Computed values

the study of a magnetic slab (r²SCAN) gives ordered RbMg₀.₅Zn₀.₅MnAs₂ (C222, No. 21) a calculated gap in the insulating spin channel at the face of 1.50 eV.